Computed values

Task: estimate the PBE+U result for CrMn2NaO6 (C2/c, #15).
Answer: volume per atom 12.8 A^3/atom

Q: What does r2SCAN+rVV10 give for ZrAsBr (Pmmn)?
A: The formation energy from the elements is -1.25 eV per atom.

Task: estimate the r²SCAN result for BaRh5Ge3 (Cmcm).
Answer: theoretical density 8.99 g/cc, energy of cohesion 5.11 eV per atom and D(E_F) 0.87 per eV per atom

Q: What does rev-vdW-DF2 give for AuSe6Cl2 (P-1, #2)?
A: The calculated E_gap is 0.00 eV.

Task: estimate the r²SCAN result for Ca7Gd2O10 (R-3m).
Answer: maximum local magnetic moment 6.79 μB, saturation magnetic polarisation J_s 0.00 T and E(lowest non-FM order) − E(FM) -5 meV per magnetic atom

Task: estimate the r2SCAN+rVV10 result for TcWNa2O6 (P2_1/c, #14).
Answer: theoretical density 6.30 g/cc, decomposition energy (negative if stable) 26 meV per atom, energy of cohesion 5.58 eV per atom and D(E_F) 0.11 per eV per atom

Q: What does r²SCAN give for Tc2MoTi (Fm-3m, #225)?
A: The calculated E_gap is 0.00 eV.

Q: What does r2SCAN+rVV10 give for CrLiCs2Cl6 (Fm-3m, #225)?
A: The calculated direct gap E_g^dir is 2.44 eV.

Q: What does PET-OMAD-S (machine-learned potential) give for B2 CsI?
A: The Hill shear modulus is 8.13 GPa, the Hill Young's modulus E_H is 19.92 GPa, the stiffness matrix element C11 is 25.15 GPa, the stiffness matrix element C12 is 5.59 GPa, the stiffness matrix element C44 is 7.18 GPa and the Poisson's ratio (Hill) is 0.226.
Measurements on it find a shear modulus of 7.1 GPa (cubic, polycrystal, 293 K), a Young's modulus of 18 GPa (cubic, polycrystal, 293 K), a C11 of 24.46 GPa (CsCl type, single crystal, 298 K), a C12 of 6.7 GPa (single crystal, 298 K, adiabatic), a C44 of 6.2 GPa (single crystal, 293 K, ultrasonic) and a Poisson's ratio of 0.254 (CsCl type, 295 K, Hill average of measured single-crystal constants, ultrasonic pulse).

Q: What does HSE06 give for YLiRb2Br6 elpasolite (Fm-3m, #225)?
A: The calculated direct gap E_g^dir is 5.31 eV.

Q: What does r²SCAN give for La2Ni3Cu14 (R-3m)?
A: The theoretical density is 8.55 g/cc, the decomposition energy (negative if stable) is 13 meV per atom, the energy of cohesion is 4.14 eV per atom and the D(E_F) is 0.35 per eV per atom.

Task: estimate the GW (G₀W₀@PBE) result for cubic Rb2S (-0.8% biaxial strain in the (001) plane).
Answer: calculated smallest valence-to-conduction band gap at the same k-point 4.089 eV

Q: What does PBEsol give for CeNi4Si (Cmmm)?
A: The ρ_ph(300 K) along the most conductive axis is 16.13 micro-ohm cm, the maximum-to-minimum directional resistivity ratio is 1.75, the phonon contribution to the electrical resistivity at 77 K (Ziman formula) is 3.05 micro-ohm cm, the phonon-limited (1/ρ)(dρ/dT) at T = 300 K is 0.37 % per K, the Drude transport lifetime τ_tr at T = 300 K is 19.0 fs and the DFT-PBEsol intraband plasma frequency is 3.50 eV.

Q: What does a fit to the RPA's screening (on r2SCAN's bands) give for Zn2P2Se6 (P-31c)?
A: The reciprocal screening length is 1.24 Å⁻¹.

Task: estimate the r2SCAN+D4 result for Si4OCl4 (Amm2, #38).
Answer: volume per atom 26.0 A^3/atom

Task: estimate the AM05 result for rutile SnO2 (P4_2/mnm, #136) (-1% uniaxial strain along [001]).
Answer: wavenumber of the lowest-lying optical phonon at the Brillouin zone centre (negative if imaginary) 45.57 1/cm